W2IrB6 [R-3m] by r2SCAN -> crystallographic density Dx 12.22 g/cm³, E_coh per atom 6.97 eV per atom, DOS(EF) 0.33 per eV per atom
Os₃WB [P6₃/mmc] by r2SCAN -> crystallographic density Dx 19.54 g/cm³, ΔE vs. competing phases 251 meV per atom, E_coh per atom 7.60 eV per atom, DOS(EF) 0.46 per eV per atom
Sc₄LiSe₅ [I4/m] by r2SCAN+rVV10 -> crystallographic density Dx 4.83 g/cm³, ΔE vs. competing phases 3 meV per atom, E_coh per atom 5.06 eV per atom, DOS(EF) 0.38 per eV per atom
LuIr3Be2 [P6/mmm] by PBE -> crystallographic density Dx 14.81 g/cm³, ΔE vs. competing phases 33 meV per atom, E_coh per atom 6.24 eV per atom, DOS(EF) 0.63 per eV per atom
AlNaSi₂O₆ [P2] by r2SCAN -> crystallographic density Dx 2.39 g/cm³, ΔE vs. competing phases 52 meV per atom, E_coh per atom 6.06 eV per atom; vs experiment: AlNaSi2O6 (jadeite, C2/c): density = 3.3 g/cm³ (specific gravity)
NbMoN [P4/nmm] by r2SCAN -> crystallographic density Dx 9.05 g/cm³, ΔE vs. competing phases -9 meV per atom, E_coh per atom 6.51 eV per atom, DOS(EF) 0.27 per eV per atom
CoCsO₂ [I4̄2d] by r2SCAN+U -> crystallographic density Dx 5.20 g/cm³
Na₄CO₄ [C2/c] by r2SCAN -> crystallographic density Dx 2.75 g/cm³, ΔE vs. competing phases 88 meV per atom, E_coh per atom 4.20 eV per atom
2H-LiNbSe2 [P63/mmc] by r2SCAN -> crystallographic density Dx 5.87 g/cm³, ΔE vs. competing phases -28 meV per atom, E_coh per atom 4.51 eV per atom
RuAc₂SiAs [P4/nmm] by r2SCAN -> crystallographic density Dx 7.85 g/cm³, ΔE vs. competing phases 46 meV per atom, E_coh per atom 5.31 eV per atom, DOS(EF) 0.69 per eV per atom
Ti₅Ca₂O₁₂ [P1̄] by r2SCAN -> crystallographic density Dx 4.05 g/cm³, E_coh per atom 6.56 eV per atom
Cs2SO4 [Fddd] by r2SCAN -> crystallographic density Dx 3.89 g/cm³, ΔE vs. competing phases 61 meV per atom, E_coh per atom 4.22 eV per atom; vs experiment: Cs2SO4 (orthorhombic, Pnma): density = 4.24 g/cm³ (293 K)